DFT results

[LAK] Ru, -0.75% uniaxial strain parallel to [11-20]: density of states within about 0.2 eV of the Fermi level = 0.828 states/eV per atom, mean Fermi velocity = 6.411 10⁵ m/s, energy relative to the unstrained cell = 1.137 meV/atom, uniaxial stress, positive in tension = -3.569 GPa
[vdW-DF3-opt2] KHgH3 in Pm-3m: density of states within about 0.2 eV of the Fermi level = 0.119 states/eV per atom
[HSE12s] YMo2Al4 in I4/mmm, no. 139: density of states within about 0.2 eV of the Fermi level = 0.350 states/eV per atom
[AM05] Nb4Mn in I4/m, no. 87, +1% equibiaxial strain in (001): density of states within about 0.2 eV of the Fermi level = 0.933 states/eV per atom
[DFT (LDA)] NiZnAl4 in I41/amd, (110) surface, 6.1 Å film: density of states within about 0.2 eV of the Fermi level = 0.461 states/eV per atom
[AM05] VW2N3 in Cm, no. 8: density of states within about 0.2 eV of the Fermi level = 0.510 states/eV per atom
[GAM] Ni3Pt4Cu in P4/mmm, no. 123, +3% uniaxial strain parallel to [001]: density of states within about 0.2 eV of the Fermi level = 1.374 states/eV per atom, spin polarisation near the Fermi level = -69.84 %, largest spin moment on one atom = 0.898 μB, energy relative to the unstrained cell = 3.840 meV/atom, uniaxial stress, positive in tension = 3.013 GPa
[DFT (LDA)] CuGeAsTe in R3m, no. 160, at the lattice parameters of CuSiAsTe: density of states within about 0.2 eV of the Fermi level = 0.267 states/eV per atom, mean Fermi velocity = 4.872 10⁵ m/s